{"formula": "cubic OsTaLiGe", "sg": "F-43m", "xc": "PET-OMat-S+D3(BJ) (machine-learned potential)", "cell volume V (16 atoms) [Å³]": 225.9, "volume per atom [Å³]": 14.12}
{"formula": "LiAl(SO4)2", "sg": "P-4", "xc": "r²SCAN", "unit cell volume [Å³]": 175.4, "number of atoms in the cell": 12}
{"formula": "orthorhombic Sn2Ag3Pd3", "sg": "Pmm2", "xc": "PET-MAD-S 1.6 (machine-learned potential)", "cell volume V [Å³]": 138.4, "number of formula units Z": 1, "volume per atom [Å³]": 17.31}
{"formula": "K3MnO3I", "sg": "P63/m", "xc": "r²SCAN", "unit cell volume [Å³]": 382.1, "number of formula units Z": 2}
{"formula": "orthorhombic SnHfGa2Cu2O8", "sg": "Imm2", "xc": "r²SCAN", "cell volume [Å³]": 324.1, "number of formula units Z": 2}
{"formula": "Ba2V2Te2O11", "sg": "P21/m", "xc": "PBE0", "unit cell volume (Z = 2) [Å³]": 563.0, "volume per atom [Å³]": 16.56}
{"formula": "orthorhombic InCuAu4", "sg": "Cmmm", "xc": "HSE12s", "cell volume [Å³]": 208.5, "number of formula units Z": 2}
{"formula": "orthorhombic AlGa2AuSc3Ge2", "sg": "Amm2", "xc": "GGA-PBEsol", "conventional cell volume (Z = 2) [Å³]": 316.7, "volume per atom [Å³]": 17.60}
{"formula": "orthorhombic IrTa2Ti", "sg": "Ama2", "xc": "r²SCAN", "cell volume V [Å³]": 263.4, "number of formula units Z": 4}
{"formula": "cubic Zn15GeTe16", "sg": "I-43m", "xc": "r²SCAN+rVV10", "unit-cell volume (64 atoms) [Å³]": 1833}
{"formula": "AlBSb2", "sg": "P-4m2", "xc": "GGA-PBE", "unit cell volume (Z = 1) [Å³]": 95.90}
{"formula": "orthorhombic IrRu7O16", "sg": "Immm", "xc": "r²SCAN", "volume of the unit cell [Å³]": 503.5, "number of atoms in the cell": 48, "volume per atom [Å³]": 10.49}
{"formula": "orthorhombic ordered InAs0.25P0.75", "sg": "Amm2", "xc": "PET-OMat-S+D3(BJ) (machine-learned potential)", "volume of the unit cell (16 atoms) [Å³]": 420.9}
{"formula": "bromellite (BeO)", "xc": "GGA-PBE", "cell volume V [Å³]": 28.10, "number of formula units Z": 2}
{"formula": "hcp Ar", "xc": "HSE06+D3", "remark": "doubtful: two programs disagree under rVV10", "unit cell volume (2 atoms) [Å³]": 84.91, "volume per atom [Å³]": 42.46}
{"formula": "epsilon-TeI4", "xc": "revPBE+D3", "conventional cell volume [Å³]": 3214, "number of formula units Z": 16}
{"formula": "tetragonal WSe4", "sg": "P4/mcc", "xc": "SG4", "cell volume V [Å³]": 215.6, "number of atoms in the cell": 10}
{"formula": "orthorhombic ordered Sc0.25Ga0.5Al0.25N", "sg": "Pmm2", "xc": "SevenNet-0 (machine-learned potential)", "unit-cell volume (8 atoms) [Å³]": 96.89}
{"formula": "rhombohedral Pb4S7O", "sg": "R3", "xc": "GGA-PBEsol", "cell volume (hexagonal axes) [Å³]": 889.5, "number of atoms in the cell": 36}
{"formula": "orthorhombic PtK2S2", "sg": "Cmc21", "xc": "r²SCAN", "cell volume [Å³]": 497.6, "number of atoms in the cell": 20}
{"formula": "Hf2PtSe6", "sg": "R-3", "xc": "rev-vdW-DF2", "volume of the unit cell (hexagonal axes) [Å³]": 647.4, "number of formula units Z": 3}
{"formula": "monoclinic KOH·4H2O", "sg": "P21/c", "xc": "r²SCAN+rVV10", "unit-cell volume [Å³]": 524.4, "number of formula units Z": 4}
{"formula": "ilmenite SnMgO3", "xc": "GGA-PBEsol", "volume of the conventional unit cell (hexagonal axes) [Å³]": 340.4, "number of formula units Z": 6}
{"formula": "hexagonal Al3Ru", "sg": "P63/mmc", "xc": "GGA-PBEsol", "cell volume (8 atoms) [Å³]": 121.5}